With DFT-r2SCAN, we obtain for Tl2AlF5 (Cmcm) an E above hull of 12 meV atom⁻¹, a cohesive energy of the solid of 4.44 eV atom⁻¹, a density ρ of 6.06 g/cc and a DFT+SOC formation energy of -2.870 eV atom⁻¹.

Calculations on Tm2PmLi3Te6 (C2/m) with r²SCAN+rVV10 (remark: 4f levels left out) yield an E above hull of 3 meV atom⁻¹, a density ρ of 6.20 g/cc and a DFT+SOC formation energy of -1.496 eV atom⁻¹.